ScHfSb in I4/mmm, tetragonal was studied in r2SCAN, where its conventional cell volume equals 272.3 Å³ and its number of formula units Z equals 4.
2H-tungsten disulfide was studied in rev-vdW-DF2, where its conventional cell volume (Z = 2) equals 107.9 Å³.
Within r2SCAN, VNi5Rh6 in Immm, orthorhombic is found to have a conventional cell volume of 300.5 Å³ and a number of atoms in the cell of 24.
Within r2SCAN+rVV10, gadolinium borate in P21/m, monoclinic is found to have a conventional cell volume (10 atoms) of 113.9 Å³.
Within SevenNet-0 (machine-learned potential), Pt4Se3SO16 in Imm2 (remark: doubtful: it relaxed to a cell whose proportions differ from the given one's by over 8%) is found to have a conventional cell volume of 642.5 Å³ and a number of formula units Z of 2.
Zr3O in P6322 was studied in PBEsol, where its conventional cell volume equals 139.2 Å³ and its number of formula units Z equals 2.
Within r2SCAN, Hf6NiAl2 in P-62m, hexagonal is found to have a conventional cell volume of 175.3 Å³ and a number of atoms in the cell of 9.
Within AM05, In2AsN in P4/mmm is found to have a conventional cell volume (Z = 1) of 73.61 Å³.
La2CoSn4 in Amm2, orthorhombic was studied in r2SCAN, where its conventional cell volume (14 atoms) equals 371.8 Å³ and its volume per atom equals 26.56 Å³.
Na2AuAs in Cmcm, orthorhombic was studied in r2SCAN+rVV10, where its conventional cell volume (Z = 4) equals 351.5 Å³.
In5NP3As in Cm, monoclinic was studied in PBEsol, where its conventional cell volume equals 470.8 Å³ and its number of atoms in the cell equals 20.
Hf2GaC in R3m, rhombohedral was studied in HSE06, where its conventional cell volume (hexagonal axes) equals 196.4 Å³, its number of atoms in the cell equals 12 and its volume per atom equals 16.37 Å³.
Within PET-OMat-S (machine-learned potential), Zr3Rh2NiGa3 in P-62m, hexagonal is found to have a conventional cell volume (9 atoms) of 150.9 Å³.
Pb2AuTaO6 in Fm-3m, cubic was studied in PBE, where its conventional cell volume (40 atoms) equals 571.1 Å³.
triiron silicide in Pm-3m, cubic was studied in r2SCAN, where its conventional cell volume equals 46.52 Å³ and its number of atoms in the cell equals 4.
Within rVV10, SnVS3Se in P3m1, trigonal is found to have a conventional cell volume (6 atoms) of 125.8 Å³ and a volume per atom of 20.97 Å³.
Within r2SCAN+rVV10, diborane(6) in P21/c, monoclinic is found to have a conventional cell volume (16 atoms) of 139.7 Å³.
Within LDA, SrPbF4 in R-3m is found to have a conventional cell volume (hexagonal axes) of 283.0 Å³ and a number of formula units Z of 3.
Within HSEsol, Nb2Mo3 in R-3m is found to have a conventional cell volume (hexagonal axes, Z = 3) of 239.5 Å³ and a volume per atom of 15.96 Å³.
RbLiZn3O4 in Cm, monoclinic was studied in SevenNet-l3i5+D3(BJ) (machine-learned potential), where its conventional cell volume equals 231.6 Å³, its number of formula units Z equals 2 and its volume per atom equals 12.87 Å³.
Within r2SCAN, TiCu7 in Fm-3m is found to have a conventional cell volume (Z = 4) of 390.7 Å³.
Within r2SCAN, Mg3Au2Sn in P4/mmm, tetragonal is found to have a conventional cell volume of 117.2 Å³, a number of atoms in the cell of 6 and a volume per atom of 19.53 Å³.
ordered Mg0.25Cd0.5Hg0.25Te in I-42m, tetragonal was studied in PBEsol, where its conventional cell volume equals 544.5 Å³ and its number of atoms in the cell equals 16.
Within r2SCAN+rVV10, LiNiIn2 in Fm-3m, cubic is found to have a conventional cell volume of 253.3 Å³, a number of atoms in the cell of 16 and a volume per atom of 15.83 Å³.
Within PBE, cubic perovskite SrNbO3 in Pm-3m, cubic is found to have a conventional cell volume of 67.07 Å³ and a number of formula units Z of 1.
Within SevenNet-l3i5 (machine-learned potential), HfTi2VO8 in Pmmm, orthorhombic is found to have a conventional cell volume (Z = 1) of 133.5 Å³.
Within r2SCAN, IrHgIn3 in Pm-3m, cubic is found to have a conventional cell volume of 138.1 Å³ and a number of atoms in the cell of 5.
Within r2SCAN+D4, HfMo6S14Cl12 in R-3m is found to have a conventional cell volume (hexagonal axes) of 2446 Å³ and a number of formula units Z of 3.
Within r2SCAN+D4, Ta52SiSe26 in P4, tetragonal is found to have a conventional cell volume (Z = 1) of 1597 Å³.
Within r2SCAN, TiPd5In4 in P4/mmm, tetragonal is found to have a conventional cell volume of 171.3 Å³ and a number of formula units Z of 1.
Within PET-OMat-S (machine-learned potential), AlB2N3 in P63mc, hexagonal is found to have a conventional cell volume of 90.18 Å³ and a number of atoms in the cell of 12.
Within r2SCAN, ZrRh4Ir in Cmmm, orthorhombic is found to have a conventional cell volume (Z = 2) of 177.8 Å³.